Task: estimate the DFT (r2SCAN) result for rhombohedral LiAsF6 [#148].
Answer: bulk over shear modulus 1.03, longitudinal sound speed 3.80 km/s, transverse sound speed 2.47 km/s, mean sound speed 2.71 km/s, Debye temperature 357 K and minimum lattice thermal conductivity 0.95 W/(m K)

Task: estimate the r²SCAN+D4 result for tetragonal SrAcAlO4 [#107] (remark: doubtful).
Answer: hole mass (harmonic mean over directions) 1.933 m_e

Task: estimate the hybrid DFT (HSE06) result for Zn on the vanadium site in tetragonal AgZnVO4 [#82].
Answer: transition level above valence band (0/-1) 1.63 eV, transition level below conduction band (0/-1) 2.13 eV, transition level above valence band (-1/-2) 1.94 eV, transition level below conduction band (-1/-2) 1.82 eV, transition level above valence band (-2/-3) 3.10 eV and transition level below conduction band (-2/-3) 0.67 eV

Task: estimate the DFT (r2SCAN) result for Co2Fe2Ni3 [Cm].
Answer: mean distance from the Fe site to its 12 nearest neighbours 2.498 Å

Task: estimate the DFT (r2SCAN) result for orthorhombic VRuIr [#63].
Answer: plasma frequency 5.03 eV, rms Fermi velocity 3.70 ×10⁵ m/s, resistivity times mean free path 7.94 ×10⁻¹⁶ Ω m², lowest plasma frequency 4.23 eV, highest plasma frequency 5.92 eV and resistivity times mean free path along best axis 5.70 ×10⁻¹⁶ Ω m²

Q: What does vdW-DF-cx give for NaTlS3 [Cm]?
A: The calculated widest gap near the Fermi level is 1.102 eV and the calculated gap between filled and empty levels is 1.102 eV.

Task: estimate the DFT (r2SCAN) result for orthorhombic Ag2Ga [#63].
Answer: states at the Fermi level 0.27 per eV per atom

Task: estimate the DFT (r2SCAN) result for tetragonal ScCuSe2 [#113] (on the lattice of ScCuS2).
Answer: lowest optical phonon at the zone centre (negative if imaginary) 69.23 cm⁻¹

Q: What does r²SCAN+rVV10 give for triclinic C18H11F5 [#2]?
A: The electrons per atom (filled shells, C 2p) is 2.6, the band centre from the valence band top (filled shells, C 2p) is -5.43 eV, the electrons per atom (filled shells, H 1s) is 0.7, the band centre from the valence band top (filled shells, H 1s) is -6.18 eV, the electrons per atom (filled shells, F 2p) is 5.0 and the band centre from the valence band top (filled shells, F 2p) is -7.10 eV.

Q: What does hybrid DFT (HSE06) give for triclinic RhClF8 [#2]?
A: The calculated least direct gap is 2.03 eV.

Q: What does BLYP give for Li2PdAl [F-43m]?
A: The density of states within about 0.2 eV of the Fermi level is 0.388 states/eV per atom, the mean Fermi velocity is 8.156 10⁵ m/s, the Drude plasma energy (mean over directions) is 7.138 eV and the resistivity times mean free path, ρλ (mean over directions) is 8.626 10⁻¹⁶ Ω m².

Task: estimate the r²SCAN+rVV10 result for rhombohedral La8PtSe4S3 [#166].
Answer: absorption of a small sphere in water (400 to 700 nm) 24 μm²/μm³ and absorption of a small sphere in water (700 to 1350 nm) 13 μm²/μm³